r2SCAN and r2SCAN+rVV10 predicts that wurtzite cadmium selenide has a static permittivity of 10. Measurements on CdSe (P63mc) find a static permittivity of 10.6 (hexagonal, 298 K).
r²SCAN predicts that orthorhombic NiPt in Amm2 (-0.5% uniaxial deformation along [001]) has a longest distance from Pt to its first shell of neighbours of 2.794 Å and a mean transverse strain of 0.173 %.
r²SCAN gives orthorhombic B₂GaInSb₄ in Amm2 a lowest optical phonon at the zone centre (negative if imaginary) of 30.41 cm⁻¹.
GGA-PBEsol gives orthorhombic CrO₈Sn₂Ti in Immm an energy of formation of -2.1 eV/atom.
r²SCAN gives rhombohedral Al₆N₅Sb in R3 a bulk modulus of 150 GPa.
r²SCAN gives MnPd3 in R-3m a lattice constant a of 5.515 Å, a lattice constant c of 6.760 Å, a density of 10.47 g/cm³, a mean distance to the nearest neighbour of 2.758 Å and a mean distance from Mn to its 12 nearest neighbours of 2.758 Å.
r2SCAN+rVV10 gives C13H16O3 in P21 a mean electron mass of 4.50 m_e.
r2SCAN+rVV10 predicts that Al–P–O glass (16.7 at.% Al, 16.7 at.% P and 66.7 at.% O) (remark: a learned potential made the glass) has a harmonic heat capacity (500 K) of 0.967 J/(g K) and a harmonic heat capacity (600 K) of 1.03 J/(g K).
r²SCAN gives hexagonal Ba₄O₁₂Ru₃Sr in P6₃mc an electrons per atom (filled shells, Ba 5p) of 5.9, a band centre from the valence band top (filled shells, Ba 5p) of -12.12 eV, an electrons per atom (filled shells, Ru 4d) of 5.7, a band centre from the valence band top (filled shells, Ru 4d) of -4.51 eV, an electrons per atom (filled shells, O 2p) of 5.0 and a band centre from the valence band top (filled shells, O 2p) of -3.37 eV.
r2SCAN+U gives CuMg14FeO16 in P4/mmm a field gradient Vzz (Cu) of 17.1 ×10²¹ V/m², a field gradient's asymmetry (Cu) of 0.00, a quadrupole coupling size (Cu) of 91.2 MHz, a highest NQR line (Cu) of 45.6 MHz, a field gradient Vzz (Fe) of 13.3 ×10²¹ V/m² and a field gradient's asymmetry (Fe) of 0.06.
GGA-PBEsol gives orthorhombic CdFe₅ in Cmmm a net moment of 2.0 μB/atom.
r²SCAN gives Ba3In8Sn3 in Immm an interband ε2 (3 eV) of 12 and an interband ε2 (5 eV) of 3.7.
r2SCAN shifted to the HSE06 gap gives triclinic KLiSeO₃·2H₂O in P1 a refractive index at long wavelengths of 1.57, an electronic permittivity of 2.47, a refractive index at 589 nm of 1.59, a birefringence at long wavelengths of 0.071, a birefringence at 589 nm of 0.077 and a Abbe number of 47.
r²SCAN gives monoclinic Fe₄IrRh in C2/m an elastic constant (C11) of 310 GPa, an elastic constant (C12) of 167 GPa, an elastic constant (C13) of 147 GPa, an elastic constant (C22) of 307 GPa, an elastic constant (C23) of 163 GPa and an elastic constant (C33) of 324 GPa.
r²SCAN predicts that rhombohedral Ir₃MgSi₇ in R-3c has a states at Fermi level with spin-orbit coupling of 0.28 per eV per atom and a cohesive energy with spin-orbit coupling of 5.38 eV/atom.
HSE06 gives tetragonal AlNaS₄Si in I-4 a lattice constant a of 6.139 Å, a lattice constant c of 8.799 Å, a density of 2.066 g/cm³ and a mean distance to the nearest neighbour of 2.234 Å.
r2SCAN+U predicts that CaCr2O4 in Pmmn (at 600 K) has a frequency below which heat is carried (50%) of 100 cm-1 and a frequency below which heat is carried (90%) of 260 cm-1.
r2SCAN+rVV10 gives BeBr2 in Ibam (at 600 K) a lattice thermal conductivity (c) of 3.0 W/(m K).
r²SCAN gives Li2Ag2MgCl6 in C2/m a mean electron mass of 0.44 m_e.
r2SCAN+rVV10 predicts that SrBi2Sb in P4/mmm has an interband ε2 (0.5 eV) of 76, an interband ε2 (0.75 eV) of 63, an interband ε2 (1 eV) of 45, an interband ε2 (1.25 eV) of 37, an interband ε2 (1.5 eV) of 33 and an interband ε2 (2 eV) of 15.
HSE06 predicts that holes in cubic perovskite neodymium aluminate in Pm-3m has a Seebeck coefficient at 900 K (doping 1e+18 per cm³) of 792 μV/K, a Seebeck coefficient at 900 K (doping 1e+19 per cm³) of 594 μV/K, a Seebeck coefficient at 900 K (doping 1e+20 per cm³) of 397 μV/K and a Seebeck coefficient at 900 K (doping 1e+21 per cm³) of 211 μV/K.
r²SCAN predicts that Sr7HgO8 in Fm-3m has a net moment of 0.0 μB/atom.
HSE06 predicts that monoclinic Cu₃S₂Sc₃Se₄ in Cm has a computed band gap of 1.8 eV.
rVV10 gives a sheet of trigonal ordered In₀.₅Ga₀.₅Te in P-3m1 (2 ML) a cleavage energy of 0.3 J/m2.
r2SCAN+rVV10 predicts that trigonal HfSe₂Tl in P-3m1 has a computed band gap of 0.0 eV.
r2SCAN+rVV10 gives orthorhombic C₃H₈MgN₂O₆ in P2₁2₁2₁ an energy of formation of -1.0 eV/atom.
r²SCAN predicts that cubic HfPtSi in F-43m (temperature: 300) has a lattice thermal conductivity along c at 300 K by the Boltzmann equation in r2SCAN of 22.87 W/(m K).
r²SCAN predicts that cubic P₆Rh₇Sc₄ in Im-3m has a reflectance (450 nm) of 47 %, a reflectance (550 nm) of 53 %, a reflectance (633 nm) of 44 % and a reflectance (650 nm) of 47 %.
r²SCAN gives tetragonal Ag₃Ga₄Sr₂Zn in P-4m2 a plasma frequency of 5.36 eV, a rms Fermi velocity of 7.39 ×10⁵ m/s, a resistivity times mean free path of 13.1 ×10⁻¹⁶ Ω m², a lowest plasma frequency of 3.86 eV, a highest plasma frequency of 5.97 eV and a resistivity times mean free path along best axis of 10.5 ×10⁻¹⁶ Ω m².
HSE06 predicts that Sn_In in In–Ga–Zn–O glass (14.3 at.% In, 14.3 at.% Ga, 14.3 at.% Zn and 57.1 at.% O) (⟨…⟩ over sites) (remark: this method missed its lab check; a learned potential made the glass) has a vertical level above valence band (charge -1 to 0) of 1.34 eV and a vertical level below conduction band (charge -1 to 0) of 1.35 eV.
PET-OMat-S (machine-learned potential) predicts that rhombohedral Al₂P₂Sr in R-3m has a lowest optical phonon at the zone centre (negative if imaginary) of 117.2 cm⁻¹.
r2SCAN+rVV10+SOC gives rhombohedral Cd₃Hg₂SSe₄ in R3m an energy of formation of -0.5 eV/atom.